DFT results

When CsRbMgSe2 (space group P-4m2) is calculated with DFT-PBEsol, the unit cell volume is 172.7 Å³, the number of formula units Z is 1 and the volume per atom is 34.54 Å³. We ran DFT (r2SCAN) on Zn6As5 (space group R-3c) and found that its volume of the conventional unit cell (hexagonal axes, Z = 6) is 1268 Å³.